Simulation summary

orthorhombic Ti₂TaV₂B₆ (space group Cmmm, No. 65) | r²SCAN | K_0 266 GPa
triclinic CrTiO₄(SO₄) (space group P1, No. 1) | r2SCAN+U | K_0 34 GPa
orthorhombic BaAg₂SnO₄ (space group I222, No. 23) | GGA-PBEsol | K_0 72 GPa
orthorhombic Ag(NH₃)CN (space group Pbcm, No. 57) | r2SCAN+rVV10 | K_0 22 GPa
Zn2Sn2AsP3 (space group C2) | r²SCAN | K_0 71 GPa
tetragonal TbPdSb₂ (space group P4/nmm, No. 129) | r²SCAN | K_0 75 GPa
tetragonal Sc₄HfN₄ (space group I4/m, No. 87) | r²SCAN | K_0 179 GPa
orthorhombic Y₂GaGe (space group Amm2, No. 38) | PET-MAD-S 1.6 (machine-learned potential) | K_0 67 GPa